Computed values

As measured, the interface of ZnSe with CuGaSe2 has a valence band offset of 0.6 eV (in size, core-level XPS). r²SCAN+rVV10 with HSE06 band edges gives cubic ZnSe (110) on a tetragonal CuGaSe2 (110) substrate an Ev(ZnSe) - Ev(CuGaSe2) of -0.71 eV.
r²SCAN+rVV10 gives ordered Cs0.5K1.5S (P-4m2, #115) a convex hull distance ΔE_hull of 49 meV/atom, a cohesive energy of the solid of 2.85 eV per atom and a calculated density of 2.41 g/cm^3.
r2SCAN predicts that VMo2Cr (P4/nmm) has a calculated density of 8.44 g/cm^3, a formation energy with respect to competing phases of 78 meV/atom, a cohesive energy of the solid of 4.88 eV per atom and a D(EF) of 0.48 per eV per atom.
r²SCAN+rVV10 predicts that C5H6N2O3 (P2_1/c, #14) has a distance between the nearest hydrogen and oxygen atoms of 0.98 Å, a distance between the nearest hydrogen and nitrogen atoms of 1.05 Å, a distance between the nearest carbon and hydrogen atoms of 1.08 Å, a distance between the nearest carbon and oxygen atoms of 1.21 Å, a distance between the nearest carbon and nitrogen atoms of 1.32 Å and a first-neighbor distance r(N–N) of 1.32 Å.